Compound & Symmetry & Method & Result \\
\hline
C14 Nb2Ni3Si & - & DFT-r2SCAN & mean Bader atomic volume of niobium 13.9 Å^3; mean Bader atomic volume of nickel 12.2 Å^3; mean Bader atomic volume of silicon 13.2 Å^3 \\
BaCuSnP & P4/nmm & r2SCAN+rVV10 & mean Bader atomic volume of barium 27.9 Å^3; mean Bader atomic volume of copper 12.8 Å^3; mean Bader atomic volume of tin 34.7 Å^3; mean Bader atomic volume of phosphorus 25.2 Å^3 \\
Sr2Zn4AlSi3 & P-4m2 & DFT-r2SCAN & mean Bader atomic volume of strontium 18.2 Å^3; mean Bader atomic volume of zinc 17.6 Å^3; mean Bader atomic volume of aluminum 15.3 Å^3; mean Bader atomic volume of silicon 23.3 Å^3 \\
K2SnCl4 & Cmmm & r2SCAN+rVV10 & mean Bader atomic volume of potassium 21.5 Å^3; mean Bader atomic volume of tin 22.7 Å^3; mean Bader atomic volume of chlorine 35.8 Å^3 \\